Computed values

DFT-PBEsol predicts that the Mn-Ni compound MnNi4 (I4/m) has a volume of the conventional unit cell (10 atoms) of 107.7 Å³.
DFT-PBEsol gives hafnium ruthenium vanadium nitride (HfRuVN3) (I4mm) a unit-cell volume (Z = 2) of 120.9 Å³ and a volume per atom of 10.07 Å³.
DFT-r2SCAN gives yttrium molybdenum carbide (YMoC2) (Pnma) a unit cell volume of 208.3 Å³ and a number of formula units Z of 4.
DFT-HSE06 gives In3AlGa2Sb6 (P31m) a conventional cell volume (12 atoms) of 384.0 Å³ and a volume per atom of 32.00 Å³.
SevenNet-0 (machine-learned potential) gives the Hf-Mo-Cr compound HfMo2Cr (P2/m) (remark: doubtful: it relaxed to a cell whose proportions differ from the given one's by over 8%) a volume of the conventional unit cell (4 atoms) of 65.75 Å³.
rev-vdW-DF2 gives hexabromodisilane (C2/m) a unit cell volume (Z = 4) of 529.0 Å³ and a volume per atom of 33.06 Å³.
PET-OMAD-S (machine-learned potential) gives the Hf-Au-Ga compound HfAu2Ga (Fm-3m) a unit-cell volume (16 atoms) of 280.2 Å³.
DFT-r2SCAN gives the Hf-Ta-W-Re compound HfTaW3Re (R3m) a volume of the unit cell (hexagonal axes) of 314.3 Å³ and a number of formula units Z of 3.
DFT-PBEsol predicts that the Cd-Rh-Pt-Bi compound CdRhPtBi (F-43m) has a unit cell volume (Z = 4) of 290.2 Å³.
DFT-r2SCAN predicts that the Th-Ni-Ir compound Th4Ni3Ir (Pmc2_1) has a volume of the unit cell (Z = 2) of 353.9 Å³.
DFT-r2SCAN predicts that Ga4As3P (P-43m) has a cell volume V of 176.6 Å³ and a number of formula units Z of 1.
DFT-HSE06 predicts that Mg2VN3 (Cmc21) has a unit-cell volume (Z = 4) of 286.1 Å³.
DFT-PBE gives silver copper antimonide (AgCu2Sb) (P-6m2) a cell volume V of 73.51 Å³ and a number of atoms in the cell of 4.
DFT (LDA) predicts that Zr4S2Se3Te3 (P3m1) has a volume of the unit cell (12 atoms) of 297.5 Å³.
DFT-r2SCAN predicts that PbSiCSn (Cm) has a unit cell volume (24 atoms) of 536.1 Å³.
DFT-PBEsol predicts that the Ta-Ru compound Ta3Ru (Pm-3n) has a volume of the unit cell (8 atoms) of 133.2 Å³.
DFT-r2SCAN predicts that francium zirconium titanium telluride (Fr8ZrTiTe8) (Amm2) has a unit-cell volume (36 atoms) of 1920 Å³.
DFT-r2SCAN gives the La-Th-Al compound La7Th8Al5 (P4/m) a unit cell volume (Z = 1) of 594.2 Å³.
RPBE gives Al4AsP3 (P-43m) a unit cell volume of 175.2 Å³ and a number of formula units Z of 1.
PET-OMAD-S+D3(BJ) (machine-learned potential) gives zinc-blende beryllium telluride a cell volume V of 170.5 Å³ and a number of atoms in the cell of 8.
HISS+SOC gives Ga4As2PSb (I-4) a unit cell volume (16 atoms) of 370.2 Å³ and a volume per atom of 23.14 Å³.
DFT-HSE06 gives the Ir-Co-Al compound Ir2CoAl4 (R-3m) a cell volume V (hexagonal axes) of 297.9 Å³, a number of formula units Z of 3 and a volume per atom of 14.18 Å³.
DFT-r2SCAN gives gadolinium cobalt nickel silicide (GdCo2Ni4Si4) (Amm2) a volume of the unit cell (22 atoms) of 273.5 Å³.
MACE-MPA-0 (machine-learned potential) gives lanthanum iron palladium antimonide (LaFePdSb2) (P4/nmm) a cell volume V (10 atoms) of 217.0 Å³ and a volume per atom of 21.70 Å³.